EuBaNaSi3O9 (space group P212121, #19) by r2SCAN shifted to the HSE06 gap → lowest photon energy with direct absorption coefficient α_dir ≥ 1 μm⁻¹ 3.79 eV, calculated absorption onset relative to the band gap 0.03 eV, lowest photon energy with direct absorption coefficient α_dir ≥ 10 μm⁻¹ 9.32 eV, α at 589 nm (direct transitions only) 0.00 per μm, limiting efficiency of a 0.5-micrometre-thick solar cell based on the direct absorption spectrum 0.2 %
NiCeBa2O5 (space group Cmc21, #36) by r2SCAN+U → volume 17 A^3/atom
IrSi(100) slab (space group P21/c, #14), film 16.8 angstroms in thickness by MACE-MPA-0 (machine-learned potential) → specific surface energy 1.7 J/m^2
Re2Nb3TiB4 (space group Cmcm, #63) by r2SCAN meta-GGA → shear modulus 209 GPa, elastic modulus (E) 506 GPa